{"compound": "Sc₂TaCo₉", "space_group": "#166", "method": "r2SCAN", "spontaneous magnetization [T]": 0.89, "spin polarization at the Fermi level [%]": -55}
{"compound": "Y₅Pd₂Ag", "space_group": "#140", "method": "r2SCAN", "spontaneous magnetization [T]": 0.036, "spin polarization at the Fermi level [%]": 3}